{"formula": "melt-quenched amorphous Si0.6Al0.23Ca0.17O0.54N0.78", "xc": "r2SCAN+rVV10", "remark": "a learned potential made the glass", "minimum thermal conductivity κ_min at 300 K from the Cahill model [W m⁻¹ K⁻¹]": 1.4, "high-T Cahill-Watson-Pohl minimum thermal conductivity [W m⁻¹ K⁻¹]": 1.8, "longitudinal sound speed cL [km/s]": 8.09, "transverse sound velocity [km/s]": 4.60}
{"formula": "melt-quenched amorphous ZnO–In2O3–SiO2 (63.6 mol% ZnO, 13.6 mol% In2O3, 22.7 mol% SiO2)", "xc": "r2SCAN+rVV10", "remark": "a learned potential made the glass", "minimum thermal conductivity κ_min at 300 K from the Cahill model [W m⁻¹ K⁻¹]": 0.93, "high-T Cahill-Watson-Pohl minimum thermal conductivity [W m⁻¹ K⁻¹]": 1.0, "longitudinal sound speed cL [km/s]": 5.10, "transverse sound velocity [km/s]": 2.48}
{"formula": "amorphous Si48Se29Te23", "xc": "r2SCAN+rVV10", "remark": "a learned potential made the glass; its conductivities tend to be high", "minimum thermal conductivity κ_min at 300 K from the Cahill model [W m⁻¹ K⁻¹]": 0.37, "high-T Cahill-Watson-Pohl minimum thermal conductivity [W m⁻¹ K⁻¹]": 0.38, "longitudinal sound speed cL [km/s]": 3.04, "transverse sound velocity [km/s]": 1.76}
{"formula": "melt-quenched amorphous HfO2–Al2O3–ZrO2 (60.6 mol% HfO2, 14.3 mol% Al2O3, 25.1 mol% ZrO2)", "xc": "r2SCAN+rVV10", "remark": "a learned potential made the glass", "minimum thermal conductivity κ_min at 300 K from the Cahill model [W m⁻¹ K⁻¹]": 1.0, "high-T Cahill-Watson-Pohl minimum thermal conductivity [W m⁻¹ K⁻¹]": 1.2, "longitudinal sound speed cL [km/s]": 5.33, "transverse sound velocity [km/s]": 2.79}